compound; symmetry; theory; result
rubidium gallium neptunium oxide (Rb2GaNp3O12); No. 12; r2SCAN+U; "EFG tensor eigenvalue V_zz for Rb 0.51 ×10²¹ V/m²; η of the EFG at Rb 0.12; Rb quadrupolar coupling magnitude 1.65 MHz; highest pure quadrupole resonance frequency of rubidium 0.827 MHz; EFG tensor eigenvalue V_zz for Ga 1.75 ×10²¹ V/m²; η of the EFG at Ga 0.30"
TiPt12Ga3 intermetallic; No. 123; DFT-r2SCAN; "EFG tensor eigenvalue V_zz for Ti 0.23 ×10²¹ V/m²; η of the EFG at Ti 0.00; Ti quadrupolar coupling magnitude 1.39 MHz; highest pure quadrupole resonance frequency of titanium 0.297 MHz"
La2FeCoGe2C; Cm; DFT-r2SCAN; "EFG tensor eigenvalue V_zz for C -2.67 ×10²¹ V/m²; η of the EFG at C 0.13"
niobium iron silicide (NbFeSi); No. 63; DFT-r2SCAN; "EFG tensor eigenvalue V_zz for Nb -2.34 ×10²¹ V/m²; η of the EFG at Nb 1; Nb quadrupolar coupling magnitude 18.1 MHz; highest pure quadrupole resonance frequency of niobium 2.76 MHz; EFG tensor eigenvalue V_zz for Fe -2.95 ×10²¹ V/m²; η of the EFG at Fe 0.06"
ErMn6Sn6 intermetallic; No. 191; DFT-r2SCAN; "EFG tensor eigenvalue V_zz for Mn -3.93 ×10²¹ V/m²; η of the EFG at Mn 0.56; Mn quadrupolar coupling magnitude 31.3 MHz; highest pure quadrupole resonance frequency of manganese 8.91 MHz"
Ca2Ni4Ga3Sn intermetallic; No. 115; DFT-r2SCAN; "EFG tensor eigenvalue V_zz for Ca 0.69 ×10²¹ V/m²; η of the EFG at Ca 0.35; Ca quadrupolar coupling magnitude 0.683 MHz; highest pure quadrupole resonance frequency of calcium 0.145 MHz; EFG tensor eigenvalue V_zz for Sn -9.33 ×10²¹ V/m²; η of the EFG at Sn 0.00"
potassium chromium tin telluride (KCrSnTe3); No. 11; r2SCAN+rVV10; "EFG tensor eigenvalue V_zz for K -1.64 ×10²¹ V/m²; η of the EFG at K 0.49; K quadrupolar coupling magnitude 2.40 MHz; highest pure quadrupole resonance frequency of potassium 1.25 MHz; EFG tensor eigenvalue V_zz for Cr 0.61 ×10²¹ V/m²; η of the EFG at Cr 0.03"
FeCO5; No. 1; r2SCAN+U+rVV10; "EFG tensor eigenvalue V_zz for Fe -4.86 ×10²¹ V/m²; η of the EFG at Fe 0.56; EFG tensor eigenvalue V_zz for C 2.74 ×10²¹ V/m²; η of the EFG at C 0.34"
magnesium niobium iridium boride (Mg2NbIr5B2); No. 127; DFT-r2SCAN; "EFG tensor eigenvalue V_zz for Mg -0.19 ×10²¹ V/m²; η of the EFG at Mg 0.81; Mg quadrupolar coupling magnitude 0.924 MHz; highest pure quadrupole resonance frequency of magnesium 0.252 MHz; EFG tensor eigenvalue V_zz for Nb -4.65 ×10²¹ V/m²; η of the EFG at Nb 0.00"
calcium nickel germanide (CaNiGe2); No. 63; DFT-r2SCAN; "EFG tensor eigenvalue V_zz for Ca 1.26 ×10²¹ V/m²; η of the EFG at Ca 0.49; Ca quadrupolar coupling magnitude 1.24 MHz; highest pure quadrupole resonance frequency of calcium 0.259 MHz; EFG tensor eigenvalue V_zz for Ni 2.58 ×10²¹ V/m²; η of the EFG at Ni 0.93"
CrSeS; P-6m2; r2SCAN+rVV10; "EFG tensor eigenvalue V_zz for Se -13.0 ×10²¹ V/m²; η of the EFG at Se 0.16; EFG tensor eigenvalue V_zz for S -5.74 ×10²¹ V/m²; η of the EFG at S 0.06; S quadrupolar coupling magnitude 9.64 MHz; highest pure quadrupole resonance frequency of sulfur 4.82 MHz"
YCoIn4; Cmcm; DFT-r2SCAN; "EFG tensor eigenvalue V_zz for Y 5.12 ×10²¹ V/m²; η of the EFG at Y 0.12; EFG tensor eigenvalue V_zz for Co -1.24 ×10²¹ V/m²; η of the EFG at Co 0.64; Co quadrupolar coupling magnitude 12.5 MHz; highest pure quadrupole resonance frequency of cobalt 2.57 MHz"
thallium manganese indium selenide (Tl2Mn2InSe6); No. 12; r2SCAN+rVV10; "EFG tensor eigenvalue V_zz for Tl -9.76 ×10²¹ V/m²; η of the EFG at Tl 0.40; EFG tensor eigenvalue V_zz for Mn 0.28 ×10²¹ V/m²; η of the EFG at Mn 0.22; Mn quadrupolar coupling magnitude 2.25 MHz; highest pure quadrupole resonance frequency of manganese 0.668 MHz"
La3Mg3IrPd2 intermetallic; No. 189; DFT-r2SCAN; "EFG tensor eigenvalue V_zz for La 3.26 ×10²¹ V/m²; La quadrupolar coupling magnitude 16.2 MHz; highest pure quadrupole resonance frequency of lanthanum 3.47 MHz; EFG tensor eigenvalue V_zz for Mg 1.05 ×10²¹ V/m²; η of the EFG at Mg 0.14"
LaCN2Cl; No. 11; DFT-r2SCAN; "EFG tensor eigenvalue V_zz for La -12.4 ×10²¹ V/m²; η of the EFG at La 0.20; La quadrupolar coupling magnitude 61.7 MHz; highest pure quadrupole resonance frequency of lanthanum 13.2 MHz; EFG tensor eigenvalue V_zz for C -4.08 ×10²¹ V/m²; η of the EFG at C 0.18"
In2Pt2PdZr3Mg; No. 38; DFT-r2SCAN; "EFG tensor eigenvalue V_zz for Mg -0.20 ×10²¹ V/m²; η of the EFG at Mg 0.13; Mg quadrupolar coupling magnitude 0.961 MHz; highest pure quadrupole resonance frequency of magnesium 0.287 MHz; EFG tensor eigenvalue V_zz for Pd 6.54 ×10²¹ V/m²"
UCoSiC; P4/nmm; DFT-r2SCAN; "EFG tensor eigenvalue V_zz for C -0.60 ×10²¹ V/m²; η of the EFG at C 0.61"
Pb2NiPuO8; Cmmm; r2SCAN+U; "EFG tensor eigenvalue V_zz for Pb 25.9 ×10²¹ V/m²; η of the EFG at Pb 0.55; EFG tensor eigenvalue V_zz for Ni 2.06 ×10²¹ V/m²; η of the EFG at Ni 0.65; Ni quadrupolar coupling magnitude 8.07 MHz; highest pure quadrupole resonance frequency of nickel 4.31 MHz"
C20H16ClNO; No. 2; r2SCAN+rVV10; "EFG tensor eigenvalue V_zz for O -17.1 ×10²¹ V/m²; η of the EFG at O 0.23; O quadrupolar coupling magnitude 10.6 MHz; highest pure quadrupole resonance frequency of oxygen 3.14 MHz; EFG tensor eigenvalue V_zz for N -10.7 ×10²¹ V/m²; η of the EFG at N 0.23"
nickel rhodium tantalum oxide (NiRhTaO6); No. 102; r2SCAN+U; "EFG tensor eigenvalue V_zz for Ni -3.11 ×10²¹ V/m²; η of the EFG at Ni 0.01; Ni quadrupolar coupling magnitude 12.2 MHz; highest pure quadrupole resonance frequency of nickel 6.08 MHz; EFG tensor eigenvalue V_zz for Rh 13.1 ×10²¹ V/m²; η of the EFG at Rh 0.14"
calcium lanthanum telluride (Ca3LaTe4); No. 139; r2SCAN+rVV10; "EFG tensor eigenvalue V_zz for La 1.82 ×10²¹ V/m²; η of the EFG at La 0.00; La quadrupolar coupling magnitude 9.08 MHz; highest pure quadrupole resonance frequency of lanthanum 1.95 MHz"
strontium lanthanum palladium antimonide (SrLaPd2Sb2); No. 164; r2SCAN+rVV10; "EFG tensor eigenvalue V_zz for Sb -13.5 ×10²¹ V/m²; η of the EFG at Sb 0.00; Sb quadrupolar coupling magnitude 177 MHz; highest pure quadrupole resonance frequency of antimony 53.1 MHz"
MgMnV(PO4)2F2; P1; r2SCAN+U; "EFG tensor eigenvalue V_zz for Mg -1.54 ×10²¹ V/m²; η of the EFG at Mg 0.53; Mg quadrupolar coupling magnitude 7.40 MHz; highest pure quadrupole resonance frequency of magnesium 2.11 MHz; EFG tensor eigenvalue V_zz for Mn 2.78 ×10²¹ V/m²; η of the EFG at Mn 0.96"
HfZr4Zn3 intermetallic; No. 123; DFT-r2SCAN; "EFG tensor eigenvalue V_zz for Hf 4.26 ×10²¹ V/m²; η of the EFG at Hf 0.00; Hf quadrupolar coupling magnitude 347 MHz; highest pure quadrupole resonance frequency of hafnium 74.4 MHz"